Calculated properties

Within r2SCAN meta-GGA, 119Sn Mössbauer spectroscopy of Sc₅ZrSn₃ (#193) is found to have a Sn isomer shift relative to CaSnO₃ or SnO₂ of 1.66 mm/s, a Sn Mössbauer ΔE_Q of -0.24 mm/s, a zz component of the Sn electric-field-gradient tensor in its principal axis system of 2.77 ×10²¹ V/m² and a η of the EFG at Sn of 0.41. 119Sn Mössbauer spectroscopy of SnSbAs₂ (#8) was studied in r2SCAN+rVV10, where its Sn isomer shift relative to CaSnO₃ or SnO₂ equals 2.52 mm/s, its Sn Mössbauer ΔE_Q equals 0.28 mm/s, its zz component of the Sn electric-field-gradient tensor in its principal axis system equals -3.32 ×10²¹ V/m² and its η of the EFG at Sn equals 0.11. Within r2SCAN meta-GGA, 119Sn Mössbauer spectroscopy of TaRh₉Sn₂ (#123) is found to have a Sn isomer shift relative to CaSnO₃ or SnO₂ of 1.43 mm/s, a Sn Mössbauer ΔE_Q of -0.11 mm/s, a zz component of the Sn electric-field-gradient tensor in its principal axis system of 1.33 ×10²¹ V/m² and a η of the EFG at Sn of 0.00. Within r2SCAN meta-GGA, 119Sn Mössbauer spectroscopy of MgPd₆Sn (#123) is found to have a Sn isomer shift relative to CaSnO₃ or SnO₂ of 1.64 mm/s, a Sn Mössbauer ΔE_Q of -0.15 mm/s, a zz component of the Sn electric-field-gradient tensor in its principal axis system of 1.83 ×10²¹ V/m² and a η of the EFG at Sn of 0.00.